Computed values

Calculations on ZrAuZn4 in P6/mmm (+1.6% biaxial strain in the (11-20) plane) with HSE06 hybrid DFT yield a density of states within about 0.2 eV of the Fermi energy of 0.365 states/eV per atom, a total energy per atom referenced to zero strain of 5.219 meV per atom and an average of the two in-plane principal stresses (tension taken as positive) of 3.060 GPa.

With r²SCAN+D3(BJ), we obtain for BePbSb₂ in I4̄2d, tetragonal (+1% isotropic strain within the (100) plane) a density of states within about 0.2 eV of the Fermi energy of 0.101 states/eV per atom, a total energy per atom referenced to zero strain of 1.285 meV per atom and an average of the two in-plane principal stresses (tension taken as positive) of 0.719 GPa.

With r2SCAN meta-GGA, we obtain for Mo2VSi6 in C222 a density of states within about 0.2 eV of the Fermi energy of 0.294 states/eV per atom.

With HSE06 hybrid DFT, we obtain for Ti3Mo5 in P4/mmm a density of states within about 0.2 eV of the Fermi energy of 0.896 states/eV per atom.